With r2SCAN, we obtain for CuInTi (Cmcm, no. 63) (remark: the magnetic order is undecided) a largest site-resolved magnetic moment of 0.55 μB, a Js of 0.00 T, an unsigned degree of spin polarisation at EF of 0.00 % and a lowest energy among non-FM spin configurations, referenced to FM of -3 meV per magnetic atom.